DFT results

## Ge₂Sn₃ZnO₆ (space group P4mm), pressure: 0.5 GPa
r²SCAN+rVV10 results
volume: 15.4 Å³/atom

## Sr₄Ni₄Sn₂Si₅Ge (space group Cm)
DFT (r2SCAN) results
average distance from Si to its 3 nearest neighbors: 2.422 Å
average distance from Ge to its 3 nearest neighbors: 2.464 Å

## RbPH2 (space group C2/c)
DFT (r2SCAN) results
heat of formation: -0.36 eV atom⁻¹

## TiNb₃B₈ (space group P6/mmm)
DFT (r2SCAN) results
density: 6.31 g/cm^3
energy relative to competing phases: 0 meV/atom
cohesive energy: 6.98 eV atom⁻¹
DOS at E_F: 0.25 per eV per atom

## Ga₂TeSe₄ (space group I4/m), As replacing Se, under the most favorable growth conditions for the defect
r²SCAN+rVV10 with HSE06 band edges results
formation energy at the VBM for charge state +1: 1.43 eV
formation energy at the VBM for charge state 0: 1.56 eV
formation energy at the VBM for charge state -1: 2.03 eV

## AcMoO₃ (space group Pnma), double counting: following, bands: r2scan, kelvin: 600, wavelength: 633
r²SCAN+DMFT at 600 K with no U on the anions, paramagnetic, at long wavelengths results
n(ω→0) from DMFT: 2.68

## Rb₂CrNp₂S₆ (space group C2/m)
r²SCAN+rVV10 results
calculated electronic band gap E_g with SOC included: 0.00 eV

## CaBi₂O₄ (space group Cm)
DFT (r2SCAN) results
minimum Bi–O interatomic distance: 2.07 Å
minimum Ca–O interatomic distance: 2.27 Å

## double perovskite Sr₂CrOsO₆ (space group R3̄)
r²SCAN+U results
√⟨u_c²⟩ of O at 298 K: 0.092 Å
rms vibrational amplitude of oxygen in a direction perpendicular to c at 298 K: 0.086 Å

## GeTa₂O₆ (space group Cc), at a temperature of 600 K
DFT (r2SCAN) results
ω at 50% κ_ph accumulation: 50 cm⁻¹
ω at 90% κ_ph accumulation: 242 cm⁻¹

## MgBeZnSe₃ (space group P3m1), +2.4% shear deformation between [11̄00] and [0001]
DFT (r2SCAN) results
lowest optical phonon frequency at Γ (imaginary shown as negative): 47.03 cm⁻¹
average high-frequency dielectric constant: 5.346
mean long-wavelength refractive index: 2.312

## AuPbBi (space group F4̄3m), same cell size and shape as AuSnBi
DFT (r2SCAN) results
average DOS within approximately ±0.2 eV of the Fermi level: 0.350 states/eV per atom
avg. Fermi velocity v_F: 8.451 10⁵ m/s

## N₂H₈AtCl (space group F4̄3m), pressure: 6 GPa
DFT (r2SCAN) results
volume: 10.0 Å³/atom

## MnFe₃Al₄ (space group P4/mmm)
DFT (r2SCAN) results
d ln M/d ln V: 0.93
modulus of hydrostatic compression: 129 GPa

## carbon ditelluride (space group Pa3̄)
PBEsol+D3(BJ) results
lowest optical phonon frequency at Γ (imaginary shown as negative): 22.77 cm⁻¹

## Sr₄CrNb₃O₁₂ (space group Im3̄m)
hybrid DFT (HSE06) results
largest unsigned sphere-projected magnetic moment among chromium sites: 2.36 μB
largest unsigned sphere-projected magnetic moment among niobium sites: 0.29 μB